First-principles data

We ran r2SCAN meta-GGA on La4FeOS6 [P63mc] and found that its minimum lanthanum–oxygen bond distance d$_{min}$ is 2.35 Å, its minimum iron–sulfur bond distance d$_{min}$ is 2.45 Å and its minimum lanthanum–sulfur bond distance d$_{min}$ is 2.84 Å.